Computed values

InAl<sub>5</sub>As<sub>6</sub> (C222) was studied in PET-OMAD-S (machine-learned potential), where its unit cell volume (Z = 2) equals 568.5 Å³. MnIr<sub>4</sub>Ga<sub>3</sub> (Pmmm) was studied in r2SCAN, where its unit cell volume equals 111.0 Å³ and its number of formula units Z equals 1. Within PBE, TlHgCl3 (Pm-3m) is found to have a unit cell volume of 151.7 Å³ and a number of atoms in the cell of 5. VPd<sub>7</sub> (Fm-3m) was studied in MACE-MPA-0 (machine-learned potential), where its conventional cell volume (Z = 4) equals 486.8 Å³. HfTiSnSiO8 (I-4m2) was studied in r2SCAN, where its cell volume V equals 272.7 Å³, its number of formula units Z equals 2 and its volume per atom equals 11.36 Å³. MnRuIrSi (F-43m) was studied in r2SCAN, where its cell volume V (16 atoms) equals 208.8 Å³. PdPt<sub>5</sub>Cu<sub>2</sub> (I4/mmm) was studied in HSE06, where its conventional cell volume (Z = 2) equals 229.4 Å³. MgYNO (Pmc2<sub>1</sub>) was studied in MACE-MPA-0 (machine-learned potential), where its unit cell volume (Z = 2) equals 116.3 Å³. Cs<sub>2</sub>FeF<sub>4</sub> (I4/mmm) was studied in HSE06, where its volume of the conventional unit cell (14 atoms) equals 279.5 Å³. Within r2SCAN+U, LiCoP<sub>2</sub>O<sub>7</sub> (C2) is found to have a unit cell volume (Z = 2) of 228.4 Å³. Within r2SCAN, Ca<sub>7</sub>Mg<sub>2</sub>Te<sub>4</sub>Se<sub>5</sub> (Imm2) is found to have a cell volume of 991.8 Å³ and a number of formula units Z of 2. Y<sub>2</sub>S (P4/nmm) was studied in LAK, where its conventional cell volume equals 159.4 Å³ and its number of atoms in the cell equals 6.